We ran r²SCAN on NaNi2As2 (space group I4/mmm) and found that its net magnetic moment is 0.00 μB per formula unit.
We ran r²SCAN on Ta7Nb2Au4C6 (space group P2/m, #10) and found that its net magnetic moment is 0.00 μB per formula unit.
We ran GGA-PBEsol on Mn2CoPd (space group P4/mmm, #123) and found that its net magnetic moment is 8.97 μB per formula unit.
When awaruite (FeNi3) is calculated with WC, the net magnetic moment is 4.79 μB per formula unit.
We ran RPBE on L10 NiFe (space group P4/mmm) and found that its net magnetic moment is 3.27 μB per formula unit.
We ran HSE on TaAsO4 (space group Pnna) and found that its net magnetic moment is 0.00 μB per formula unit.
When Na5Bi6Te12 (space group R-3m) is calculated with r²SCAN+rVV10, the net magnetic moment is 0.00 μB per formula unit.
When HfVF8 (space group Cmmm, #65) is calculated with r²SCAN+rVV10, the net magnetic moment is 0.00 μB per formula unit.
We ran r²SCAN+rVV10 on KSc12Te15 (space group P-62m) and found that its net magnetic moment is 0.00 μB per formula unit.
We ran optB88-vdW on TiCo4Cu3 (space group I4/mmm, #139) (remark: another spin order may be lower) and found that its net magnetic moment is 4.40 μB per formula unit.
When Zr4AlN2 (space group Cmcm, #63) is calculated with r²SCAN, the net magnetic moment is 0.00 μB per formula unit.
We ran r²SCAN on KCoSn3O8 (space group Cm, #8) and found that its net magnetic moment is 0.00 μB per formula unit.